[r2SCAN with HSE06 band edges] GaPSeS3 in P1, Se vacancy: E(2-/-) - E_VBM = 2.30 eV, E_CBM - E(2-/-) = 0.83 eV
[r2SCAN+rVV10 with HSE06 band edges] monoclinic BaAsSe3 in #14, phosphorus substituting for selenium, 4e site (0.36, 0.5, 0.27): E(-/0) - E_VBM = 1.24 eV, E_CBM - E(-/0) = 1.18 eV
[r2SCAN with HSE06 band edges] monoclinic Ta3O6N in #8, oxygen vacancy defect, 2a site at (0.97, 0, 0.57) (remark: further charges may be stable; By its imaginary polar vibration the perfect crystal would distort at 0 K, and these numbers are for the undistorted form): E(+/2+) - E_VBM = 3.31 eV, E_CBM - E(+/2+) = 0.01 eV, E(0/+) - E_VBM = 3.32 eV, E_CBM - E(0/+) = 0.00 eV
[HSE06 hybrid DFT] BaCuScTe2Se in Cmcm, F on Se's site (remark: further charges may be stable): E(0/+) - E_VBM = 1.00 eV, E_CBM - E(0/+) = 0.02 eV
[DD-RSH-CAM] tetragonal LaOF, fluorine vacancy defect (remark: further charges may be stable): E(0/+) - E_VBM = 5.51 eV, E_CBM - E(0/+) = 2.55 eV, E(-/0) - E_VBM = 6.44 eV, E_CBM - E(-/0) = 1.62 eV
[DD-RSH-CAM] monoclinic SrB2S4 in #14, sulfur on the boron site, 4e site (0.27, 0.73, 0.82) (remark: further charges may be stable): E(-/0) - E_VBM = 1.71 eV, E_CBM - E(-/0) = 2.78 eV, E(3-/-) - E_VBM = 2.66 eV, E_CBM - E(3-/-) = 1.82 eV
[r2SCAN with HSE06 band edges] YSi3N5 in P212121, Mg on Y's site (remark: further charges may be stable): E(-/0) - E_VBM = 1.27 eV, E_CBM - E(-/0) = 3.87 eV
[HSE06 hybrid DFT] Th2S5 in Pbcn, Br on S's site, site 4c at 0 0.75 0.25: E(-/+) - E_VBM = 2.29 eV, E_CBM - E(-/+) = 0.45 eV